formula	space group	case	theory	remark	result
ErKO2	R-3m, #166	-	GGA-PBEsol	-	spin polarisation near the Fermi level -100 %; largest spin moment on one atom 2.808 μB
HFeOSe	Pm	-3% biaxial strain in the (010) plane, other dimensions held	r2SCAN meta-GGA	doubtful	spin polarisation near the Fermi level 17.80 %
Ni3ZrS3	R-3, #148	Pd atom occupying a Ni lattice site, 1 of 12 replaced	GGA-PBEsol	doubtful	spin polarisation near the Fermi level -7.24 %
cubic CuZrF6	-	-	r2SCAN meta-GGA	-	spin polarisation near the Fermi level -100 %; largest spin moment on one atom 0.816 μB
Cu3NiCo2(11-20) surface	P3m1, #156	thickness t = 4.9 Å	HSE06 hybrid DFT	doubtful	spin polarisation near the Fermi level 12.49 %